First-principles data

With hybrid DFT (HSE06), we obtain for TlSe-type InGaTe2 (at 2 GPa) a calculated band gap of 0.00 eV. Calculations on Sr3SbBO3 (P63/mmc) (at 600 K) with DFT (r2SCAN) yield a lattice thermal conductivity (a) of 1.5 W/(m K), a lattice thermal conductivity (b) of 1.5 W/(m K) and a lattice thermal conductivity (c) of 1.4 W/(m K). With r²SCAN+rVV10, we obtain for Ra2HfS4 (I4/mmm) a calculated band gap of 1.28 eV. With DFT (r2SCAN), we obtain for Y3GeS2 (P-3m1) a bulk modulus of 80 GPa. With DFT (r2SCAN), we obtain for Ca3Mg9Pd2 (Immm) a permittivity at 633 nm (ε1) of -14 and a permittivity at 633 nm (ε2) of 6.7. With r²SCAN+rVV10, we obtain for C12H11Br4NO2 (P21) a hole mass (along b) of 14 m_e, a hole mass (along c) of 17 m_e and a hole mass (normal to the bc plane) of 31 m_e. With r²SCAN+rVV10, we obtain for As2Te2Se (R-3m) a vibrational free energy (50 K) of 18 meV/atom, a vibrational free energy (100 K) of 11 meV/atom, a vibrational free energy (200 K) of -18 meV/atom, a vibrational free energy (298 K) of -59 meV/atom, a vibrational free energy (600 K) of -228 meV/atom and a vibrational free energy (1000 K) of -513 meV/atom. Calculations on Al-site Mg (MgAl) in Ga3AlP4 (I-42m) (in the growth that favours it most) with r²SCAN with HSE06 band edges yield a formation energy with Fermi level in mid gap of 0.53 eV. Calculations on electrons in Sr3CaSe4 (P4/mmm) with HSE06 with spin–orbit coupling yield a Seebeck coefficient at 600 K (doping 1e+18 per cm³) of -577 μV/K, a Seebeck coefficient at 600 K (doping 1e+19 per cm³) of -380 μV/K, a Seebeck coefficient at 600 K (doping 1e+20 per cm³) of -191 μV/K and a Seebeck coefficient at 600 K (doping 1e+21 per cm³) of -54 μV/K. Calculations on the (11-20) surface of MgRh4Zn3 (R-3m) (8.5 Å film) with DFT (PBEsol) yield a surface energy of 1.91 J/m². With r²SCAN with HSE06 band edges, we obtain for an O-on-S antisite (OS) in hexagonal diyttrium dioxide sulfide (P-3m1) (in the growth that favours it most) a formation energy with Fermi level at valence band top (charge +1) of 1.10 eV, a formation energy with Fermi level at valence band top (charge 0) of 1.13 eV, a formation energy with Fermi level at valence band top (charge -1) of 5.22 eV and a formation energy with Fermi level at valence band top (charge -2) of 9.44 eV. Calculations on Ga(SH)S (Pna21) with DFT (r2SCAN) yield an electron density of states mass of 0.71 m_e, an effective density of conduction states at 300 K of 1.5e+19 per cm³, a distance to the next conduction band of 0.13 eV, a hole mass of 1.6 m_e, a hole density of states mass of 2.1 m_e and an effective density of valence states at 300 K of 7.5e+19 per cm³. With DFT (r2SCAN), we obtain for ScCoRu2C (P4/mmm) a net magnetic moment of 0.00 μB per atom. With r²SCAN+rVV10, we obtain for TlLaSiS4 (P21) a formation energy of -1.42 eV per atom. With r²SCAN+U, we obtain for Rb6MnInO6 (P-1) (remark: without scattering by spins) a lattice thermal conductivity along a at 300 K by the Boltzmann equation in r2SCAN+U of 0.82 W/(m K), a lattice thermal conductivity along b at 300 K by the Boltzmann equation in r2SCAN+U of 0.57 W/(m K), a lattice thermal conductivity along c at 300 K by the Boltzmann equation in r2SCAN+U of 0.69 W/(m K), a lattice thermal conductivity in its best direction at 300 K by the Boltzmann equation in r2SCAN+U of 0.92 W/(m K) and a mean lattice thermal conductivity with one isotope of each element at 300 K by the Boltzmann equation in r2SCAN+U of 0.71 W/(m K). Calculations on a cubic MgO(100)/orthorhombic RuAs2(101) junction with r²SCAN+rVV10 with HSE06 band edges yield a valence offset (film less substrate) of -1.85 eV and a conduction offset (film less substrate) of 3.85 eV. With r²SCAN+rVV10, we obtain for the (11-20) surface of SrNi2F6 (P-31m) (10.4 Å film) a largest spin moment on one atom of 1.757 μB. Calculations on MnNi5Al4 (P4/mmm) with DFT (PBEsol) yield a net magnetic moment of 0.42 μB per atom. With r²SCAN+U, we obtain for TlNiP3O9 (R3) a net magnetic moment of 0.14 μB per atom. Calculations on MoCo5Al2 (R-3m) with HISS (remark: doubtful: the run may have ended in a false, metastable or unconverged electronic or spin state) yield a volume of 13.3 Å³ per atom. Calculations on Y2CP (P1) with DFT (r2SCAN) yield a states at the Fermi level of 0.19 per eV per atom. Calculations on Ba2PbUO6 (Fm-3m) with DFT (r2SCAN) yield a field gradient Vzz (Ba) of 0.00 ×10²¹ V/m², a field gradient Vzz (Pb) of 0.00 ×10²¹ V/m², a field gradient Vzz (U) of 0.00 ×10²¹ V/m², a field gradient Vzz (O) of 0.88 ×10²¹ V/m², a field gradient's asymmetry (O) of 0.00 and a quadrupole coupling size (O) of 0.547 MHz. With hybrid DFT (HSE06), we obtain for a tetragonal AlInP2(100) [zincblende (110)]/tetragonal InGaP2(112) [zincblende (110)] junction, fit 3 (remark: not checked against measurements) a valence offset (film less substrate) of -0.21 eV and a conduction offset (film less substrate) of 0.17 eV. Calculations on Sr2PdAg3 (Pmm2) with DFT (r2SCAN) yield an interband ε2 (3 eV) of 6.4 and an interband ε2 (5 eV) of 2.8. Calculations on Y2Hf2O5S2 (I4/mmm) with DFT (r2SCAN) yield a hole mass (in the ab plane) of 0.55 m_e. Calculations on NaScZrO4 (Pmc21) with r²SCAN shifted to the HSE06 gap yield a refractive index at 589 nm (along a) of 2.02, a refractive index at 589 nm (along b) of 1.97 and a refractive index at 589 nm (along c) of 1.94. Calculations on BaRuV2O8 (P-3m1) with DFT (r2SCAN) yield a lattice constant a of 5.509 Å and a lattice constant c of 7.144 Å. Calculations on InAl3P4 (P-43m) (temperature: 300, grain: 20) with Boltzmann equation in PET-MAD, on a structure that the potential relaxed and DFT didn't yield a mean lattice thermal conductivity at 300 K by the Boltzmann equation in a learned potential of 32.99 W/(m K), a lattice thermal conductivity in its best direction at 300 K by the Boltzmann equation in a learned potential of 32.99 W/(m K), a lattice thermal conductivity in its worst direction at 300 K by the Boltzmann equation in a learned potential of 32.99 W/(m K), a ratio of the best direction's lattice thermal conductivity to the worst's at 300 K by the Boltzmann equation in a learned potential of 1.00, a mean lattice thermal conductivity with one isotope of each element at 300 K by the Boltzmann equation in a learned potential of 33.08 W/(m K) and a mean width of the phonons, as a share of their frequency, at 300 K by the Boltzmann equation in a learned potential of 0.44 %. With DFT (r2SCAN), we obtain for C54 titanium disilicide (Fddd) (+1.2% uniaxial strain along [100]) a density of states within about 0.2 eV of the Fermi level of 0.343 states/eV per atom, an energy relative to the unstrained cell of 2.021 meV/atom and a uniaxial stress, positive in tension of 3.632 GPa. With r²SCAN+rVV10, we obtain for CsTiSbO4 (P21/m) a mean Bader charge (Cs) of 0.85 e, a mean Bader charge (Ti) of 2.23 e, a mean Bader charge (Sb) of 1.97 e and a mean Bader charge (O) of -1.26 e. With DFT (r2SCAN), we obtain for Mg2ZnN2 (C2/m) an energy above hull of 67 meV/atom, a cohesive energy of 3.50 eV/atom and a density of 3.56 g/cm³. With OFR2, we obtain for NbNi2Si2 (I4/mmm) a formation energy of -0.58 eV per atom.